Calculated properties

| formula | space group | functional | remark | result |
|---|---|---|---|---|
| bilayer AlSe | - | r2SCAN+rVV10 | this method failed a lab check: work of separation | ideal work of separation 0.223 J/m² |
| monoclinic InMnCdBr5 | #15 | r2SCAN+U+rVV10 | - | ΔEf -1.0 eV per atom |
| orthorhombic MnCoRb2S4 | #70 | r2SCAN+rVV10 | - | Co-3d N(EF) per eV per Co atom 0.63; Mn-3d N(EF) per eV per Mn atom 0.096; S-3p N(EF) per eV per S atom 0.080 |
| InGa3N4 | Cm | r²SCAN | - | mean force-constant self-term for In 304 N/m; mean force-constant self-term for Ga 271 N/m; mean force-constant self-term for N 281 N/m |